{"compound": "Y4PtSeS2", "space_group": "P2/m, monoclinic", "method": "DFT-r2SCAN", "real part of the dielectric function at 633 nm": 1.7, "imaginary permittivity ε″ at 633 nm": 6.4}
{"compound": "intermetallic BaIn6", "space_group": "P4/nbm, tetragonal", "method": "DFT-r2SCAN", "real part of the dielectric function at 633 nm": -3.3, "imaginary permittivity ε″ at 633 nm": 29}
{"compound": "intermetallic BaPdAl4", "space_group": "Cmcm, orthorhombic", "method": "DFT-r2SCAN", "real part of the dielectric function at 633 nm": -7.7, "imaginary permittivity ε″ at 633 nm": 22}
{"compound": "strontium lanthanum indium antimonide (Sr2LaIn2Sb4)", "space_group": "C2/m, monoclinic", "method": "r2SCAN+rVV10", "real part of the dielectric function at 633 nm": 11, "imaginary permittivity ε″ at 633 nm": 12}
{"compound": "intermetallic InSn2Bi", "space_group": "I4/mmm, tetragonal", "method": "r2SCAN+rVV10", "real part of the dielectric function at 633 nm": -34, "imaginary permittivity ε″ at 633 nm": 14}
{"compound": "intermetallic Zr4NiPt", "space_group": "I422, tetragonal", "method": "DFT-r2SCAN", "real part of the dielectric function at 633 nm": -7.3, "imaginary permittivity ε″ at 633 nm": 23}
{"compound": "barium magnesium platinum germanide (BaMg2PtGe)", "space_group": "I4mm, tetragonal", "method": "DFT-r2SCAN", "real part of the dielectric function at 633 nm": -1.6, "imaginary permittivity ε″ at 633 nm": 19}
{"compound": "iridium zinc germanide (Ir2ZnGe)", "space_group": "P4/mmm, tetragonal", "method": "DFT-r2SCAN", "real part of the dielectric function at 633 nm": 3.7, "imaginary permittivity ε″ at 633 nm": 20}
{"compound": "silver platinum bromide (Ag2PtBr5)", "space_group": "Cmcm, orthorhombic", "method": "r2SCAN+rVV10", "real part of the dielectric function at 633 nm": 4.7, "imaginary permittivity ε″ at 633 nm": 1.8}
{"compound": "intermetallic Ba2Ag3AuIn4", "space_group": "P-4m2, tetragonal", "method": "DFT-r2SCAN", "real part of the dielectric function at 633 nm": -13, "imaginary permittivity ε″ at 633 nm": 13}
{"compound": "intermetallic La2Pd4InAl", "space_group": "P-3m1, trigonal", "method": "DFT-r2SCAN", "real part of the dielectric function at 633 nm": -3.8, "imaginary permittivity ε″ at 633 nm": 8.8}
{"compound": "cobalt iridium copper germanide (CoIrCuGe)", "space_group": "F-43m, cubic", "method": "DFT-r2SCAN", "real part of the dielectric function at 633 nm": -3.1, "imaginary permittivity ε″ at 633 nm": 15}